Simulation summary

Formula  Symmetry  Functional  Remark  E<sub>form</sub> [eV per atom]  experiment
TaK<sub>3</sub>O<sub>4</sub>  C2/m, #12  r2SCAN+rVV10  -  -2.48  -
VMoN<sub>2</sub>  P-6m2, #187  SevenNet-l3i5 (machine-learned potential)  -  -0.65  -
Os<sub>3</sub>ReSm<sub>2</sub>  P6<sub>3</sub>/mmc, #194  DFT-PBE  -  -0.15  -
PbTiS3  P4mm  DFT (r2SCAN)  -  -1.06  -
brookite TiO2  Pbca  r2SCANh  -  -3.36  formation enthalpy = -941.8 kJ/mol (brookite, 298 K)
K2W4O13  P6  DFT (LDA)  -  -2.49  -
KCs<sub>2</sub>Cl<sub>3</sub>  Cmcm, #63  r2SCAN+rVV10  -  -2.29  -
SrB<sub>2</sub>H<sub>8</sub>  R-3, #148  DFT (r2SCAN)  -  -0.43  -
kyanite (Al<sub>2</sub>SiO<sub>5</sub>)  P-1, #2  PBEsol+D3  doubtful: it includes the strain energy of another functional's geometry  -3.08  formation enthalpy = -2594.3 kJ/mol (kyanite, 298 K)
TlCuCoS2  Cc  DFT (r2SCAN)  -  -0.36  -
NiLi<sub>2</sub>GeO<sub>4</sub>  Pmn2<sub>1</sub>, #31  r2SCAN+U  -  -1.93  -
U<sub>2</sub>SiB  Pmn2<sub>1</sub>, #31  DFT (r2SCAN)  -  -0.28  -
AlBN<sub>2</sub>  P-4m2, #115  DFT-PBEsol  -  -1.11  -
Tm<sub>4</sub>RhHg<sub>2</sub>Zn  I4/mmm  DFT (r2SCAN)  -  -0.61  -
WSr<sub>2</sub>O<sub>5</sub>  Pnma, #62  DFT (r2SCAN)  -  -2.96  -
PdRuGe  F-43m  PET-OMat-S (machine-learned potential)  -  -0.13  -
TlCo<sub>2</sub>As<sub>2</sub>  I4/mmm, #139  DFT (r2SCAN)  -  -0.09  -
Gd<sub>2</sub>CaO<sub>4</sub>  Cmcm, #63  DFT (r2SCAN)  -  -3.49  -
LiYSe2  P3m1  r2SCAN+rVV10  -  -1.95  -
MoAg  Pmma  vdW-DF  -  0.53  -
MnSmLiO<sub>4</sub>  I4mm, #107  DFT (r2SCAN)  -  -2.64  -
FeCsO<sub>2</sub>  Ima2, #46  r2SCAN+U  -  -1.78  -
NaSbO<sub>2</sub>  C2/c, #15  DFT (r2SCAN)  -  -1.62  -
LiSi<sub>8</sub>  P-43m, #215  DFT-PBEsol  -  0.04  -
ReAu<sub>2</sub>Cl<sub>6</sub>  C2/m, #12  r2SCAN+rVV10  -  -0.59  -
CsCl-type AlCo  -  DFT (r2SCAN)  -  -0.55  formation enthalpy = -26.4 kcal/mol (298 K)
Hg<sub>2</sub>BOF<sub>3</sub>  Pnma, #62  r2SCAN+rVV10  -  -2.01  -
YAs<sub>2</sub>P<sub>3</sub>  P-1, #2  DFT (r2SCAN)  -  -0.61  -
Cd<sub>2</sub>Mg<sub>2</sub>Sr  I4/mmm, #139  DFT-PBEsol  -  -0.22  -
layered RhLiO<sub>2</sub>  -  DFT (r2SCAN)  -  -1.47  -
SnGeSi<sub>4</sub>  I-4m2, #119  PET-OMAD-S (machine-learned potential)  -  0.08  -
V<sub>4</sub>SrCs<sub>2</sub>O<sub>12</sub>  P4/mmm, #123  DFT-PBE  -  -2.52  -